Computed values

Task: estimate the HSE06 hybrid DFT result for InSnF3 (Cmcm).
Answer: calculated least direct gap 2.49 eV, calculated band gap with spin-orbit coupling 2.30 eV and calculated least direct gap with spin-orbit coupling 2.48 eV

Task: estimate the HSE06 hybrid DFT result for In5 S7 Tl1 (P21/m).
Answer: calculated least direct gap 1.34 eV, calculated band gap with spin-orbit coupling 1.32 eV and calculated least direct gap with spin-orbit coupling 1.32 eV